Calculated properties

crystal  space group  theory  mean longitudinal optical phonon energy [meV]
CuInSiS4  I-4  r2SCAN meta-GGA  33